- Ca2RuO4 (P2_1/c): PBEsol+DMFT at 600 K proportion of states on the magnetic ions at that gap's poorer edge 0.00 %